{"compound": "HfMn4Ti", "space_group": "R3m, rhombohedral", "method": "r2SCAN meta-GGA", "bulk modulus [GPa]": 56}
{"compound": "CaHInOS2", "space_group": "R-3m, rhombohedral", "method": "an optimally tuned hybrid (PBE-based)", "tuned share of exact exchange at short range [%]": 24.9, "spread of the Wannier function that it's tuned on [Å²]": 2.59}
{"compound": "CaCu2Si2", "space_group": "I4/mmm, tetragonal", "system": "at 16 GPa", "method": "DFT (PBEsol)", "reflectance at 589 nm [%]": 40.74, "refractive index at 589 nm": 2.241, "extinction coefficient at 589 nm": 2.150, "refractive index at 193 nm": 1.399, "extinction coefficient at 193 nm": 1.971}
{"compound": "Pr6Pd13Cd4", "space_group": "Im-3m", "method": "r2SCAN meta-GGA", "plasma frequency [eV]": 2.81, "rms Fermi velocity [×10⁵ m/s]": 4.63, "resistivity times mean free path [×10⁻¹⁶ Ω m²]": 29.8}
{"compound": "Li6AuSn", "space_group": "R-3m", "method": "r2SCAN meta-GGA", "resistivity times mean free path along worst axis [×10⁻¹⁶ Ω m²]": 36.8}
{"compound": "S2Sc2Se", "space_group": "Immm, orthorhombic", "method": "MS-PBEl", "theoretical band gap [eV]": 1.69}
{"compound": "K3MnSc3Se8", "space_group": "R-3m, rhombohedral", "method": "r²SCAN+rVV10", "hole mass (in the ab plane) [m_e]": 0.42, "hole mass (along c) [m_e]": 7.2}
{"compound": "Ge2Li3Ni4", "space_group": "P-3m1, trigonal", "method": "r2SCAN meta-GGA", "remark": "the magnetic order is undecided", "largest atomic moment [μB]": 0.16, "magnetisation [T]": 0.05, "size of the spin polarisation at Fermi level [%]": 14, "lead of parallel spins over the best other order [meV per magnetic atom]": 2}
{"compound": "HISr", "space_group": "P4/nmm, tetragonal", "method": "r²SCAN+rVV10", "energy above hull [meV/atom]": 0.0, "cohesive energy [eV/atom]": 3.30, "density [g/cm³]": 4.61, "formation energy with spin-orbit coupling [eV/atom]": -1.378, "experiment": "density = 4.43 g/cm³ (PbClF type, 298 K)"}
{"compound": "CoGeNiTi", "space_group": "F-43m, cubic", "method": "r2SCAN meta-GGA", "remark": "With all its spins parallel, the crystal lies 49 meV per spin above this order in r2SCAN, which is far more than in the model. So its spins don't follow the model, and none of these values can be relied on", "mean spins with what they induce (Co) [μB]": 1.52}
{"compound": "B7ClFe3O13", "space_group": "R3c, rhombohedral", "system": "300 K", "method": "r²SCAN+U", "median free path (heat carriers) [nm]": 110, "median speed (heat carriers) [km/s]": 4.3, "median lifetime (heat carriers) [ps]": 19}
{"compound": "CaSnSr", "space_group": "P21/m, monoclinic", "method": "r2SCAN meta-GGA", "elastic constant (C11) [GPa]": 57.9, "elastic constant (C12) [GPa]": 19.3, "elastic constant (C13) [GPa]": 18.4, "elastic constant (C22) [GPa]": 61.0, "elastic constant (C23) [GPa]": 19.2, "elastic constant (C33) [GPa]": 57.4}
{"compound": "tetragonal BaCu2O2(100) grown on monoclinic BiO2(100)", "method": "r²SCAN+rVV10", "work of separation [J/m²]": 0.93, "shortest distance across [Å]": 1.88, "interface dipole [eV]": -0.45}
{"compound": "Ag2SnY", "space_group": "Pmmn, orthorhombic", "method": "r2SCAN meta-GGA", "states at the Fermi level per eV per atom of its element (Y 4d)": 0.83, "states at the Fermi level per eV per atom of its element (Ag 4d)": 0.045, "states at the Fermi level per eV per atom of its element (Sn 5s)": 0.018, "states at the Fermi level per eV per atom of its element (Sn 5p)": 0.30}
{"compound": "Sr2Ga3Al", "space_group": "P-6m2", "method": "HISS", "remark": "doubtful", "density of states within about 0.2 eV of the Fermi level [states/eV per atom]": 0.384}
{"compound": "HfZrO4", "space_group": "P21", "system": "interstitial Hf, in the growth that favours it most", "method": "r²SCAN with HSE06 band edges", "remark": "further charges may be stable", "formation energy with Fermi level at valence band top (charge +4) [eV]": -9.53, "formation energy with Fermi level at valence band top (charge +3) [eV]": -6.07}
{"compound": "Hg3SeTe3Zn", "space_group": "Pmm2, orthorhombic", "method": "SOGGA", "lowest optical phonon at the zone centre (negative if imaginary) [cm⁻¹]": 20.11}
{"compound": "AlPSnS", "space_group": "P3m1", "method": "r²SCAN+rVV10", "volume [Å³/atom]": 24.4}
{"compound": "Ba2Fe3O8Y", "space_group": "P4/mmm, tetragonal", "system": "600 K", "method": "r²SCAN+U", "lattice thermal conductivity [W/(m K)]": 2.5, "isotopically pure lattice thermal conductivity [W/(m K)]": 2.5, "lattice thermal conductivity in 100 nm grains [W/(m K)]": 2.1, "lattice thermal diffusivity [mm²/s]": 0.83, "isochoric heat capacity [MJ/(m³ K)]": 3.01, "heat capacity weighted anharmonic linewidth percent of frequency": 7.1}
{"compound": "Mg6GeO8", "space_group": "Fm-3m", "system": "Sb on Ge's site", "method": "HSE06 hybrid DFT", "remark": "further charges may be stable", "transition level above valence band (+1/-1) [eV]": 5.47, "transition level below conduction band (+1/-1) [eV]": 0.72}
{"compound": "Sr3CaS4", "space_group": "Cmmm", "method": "a model fitted to full electron-phonon transport (PBEsol, on bands fitted to HSE06's, with spin-orbit coupling)", "best power factor with holes, as a mean over directions, by a model fitted to full matrix elements [μW/(cm K²)]": 3.9}
{"compound": "RbBe2P3O10", "space_group": "C2/c", "method": "r2SCAN meta-GGA", "rms displacement at 298 K (Rb, a) [Å]": 0.172, "rms displacement at 298 K (Rb, b) [Å]": 0.126, "rms displacement at 298 K (Rb, c) [Å]": 0.178, "rms displacement at 298 K (Be, a) [Å]": 0.096, "rms displacement at 298 K (Be, b) [Å]": 0.092, "rms displacement at 298 K (Be, c) [Å]": 0.094}
{"compound": "AsCuHfSe", "space_group": "P3m1, trigonal", "system": "start: HSE06", "method": "GW (G0W0@HSE06)", "theoretical band gap [eV]": 0.52}
{"compound": "KNiPuF6", "space_group": "P312", "method": "HSE06 hybrid DFT", "sizes of the largest moments within atomic spheres (Pu) [μB]": 4.38, "sizes of the largest moments within atomic spheres (Ni) [μB]": 1.76}
{"compound": "N2S3Sc4", "space_group": "C2/m, monoclinic", "method": "r2SCAN meta-GGA", "shear modulus [GPa]": 57.9, "Young's modulus [GPa]": 145, "Poisson ratio": 0.26, "density [g/cm³]": 3.22, "hydrostatic bulk modulus [GPa]": 98.7, "universal anisotropy index": 0.31}
{"compound": "HLaPdSb", "space_group": "P3m1, trigonal", "method": "r2SCAN meta-GGA", "absorption of a small sphere in water (400 to 700 nm) [μm²/μm³]": 15, "absorption of a small sphere in water (700 to 1350 nm) [μm²/μm³]": 11}
{"compound": "amorphous Pb46Ga40Te14 oxide", "method": "r²SCAN+rVV10", "remark": "a learned potential made the glass", "harmonic heat capacity (100 K) [J/(g K)]": 0.158, "harmonic heat capacity (150 K) [J/(g K)]": 0.207, "harmonic heat capacity (200 K) [J/(g K)]": 0.243, "harmonic heat capacity (250 K) [J/(g K)]": 0.270, "harmonic heat capacity (300 K) [J/(g K)]": 0.290, "harmonic heat capacity (400 K) [J/(g K)]": 0.314}
{"compound": "α-BaCu4S3", "method": "r2SCAN meta-GGA", "electron density of states mass [m_e]": 0.59, "effective density of conduction states at 300 K [per cm³]": 1.1e+19, "distance to the next conduction band [eV]": 0.26, "hole mass [m_e]": 0.63, "hole density of states mass [m_e]": 0.91, "effective density of valence states at 300 K [per cm³]": 2.2e+19}
{"compound": "Br6CsIn2Y", "space_group": "R3, rhombohedral", "method": "WC", "hole mass (harmonic mean over directions) [m_e]": 0.904, "shear modulus (Hill average) [GPa]": 2.03, "Young's modulus (Hill average) [GPa]": 5.78, "elastic constant C11 [GPa]": 19.01, "elastic constant C12 [GPa]": 17.27}
{"compound": "Bi3CuPr5", "space_group": "P63/mcm, hexagonal", "method": "r²SCAN+rVV10", "net moment without 4f moments [μB per formula unit]": 0.83, "magnetisation without 4f moments [T]": 0.036, "spin polarisation at Fermi level percent without 4f moments": 10}
{"compound": "Re on amorphous HfSiO4", "method": "r²SCAN with HSE06 band edges", "remark": "a learned potential made the glass; doubtful", "hole barrier [eV]": 4.341}
{"compound": "BeLaO5Sb", "space_group": "C2/c, monoclinic", "method": "r2SCAN meta-GGA", "electronic permittivity by r2SCAN": 3.80}